* wolframite-type magnesium tungstate: Meep, on r2SCAN+U with the gap of HSE06 wire-grid extinction ratio (ER) at λ = 193 nm 36.6 dB, pass-axis transmittance of the wire grid at 193 nm 24 %
* Ni2Pd5 (space group I4/mmm): Meep, on r2SCAN wire-grid extinction ratio (ER) at λ = 193 nm 8.4 dB, pass-axis transmittance of the wire grid at 193 nm 23 %
* In3SbTe2 (space group Immm): Meep, on r2SCAN wire-grid extinction ratio (ER) at λ = 193 nm 14.0 dB, pass-axis transmittance of the wire grid at 193 nm 27 %
* LiSnP (space group R-3m): Meep, on r2SCAN+rVV10 wire-grid extinction ratio (ER) at λ = 193 nm 12.3 dB, pass-axis transmittance of the wire grid at 193 nm 29 %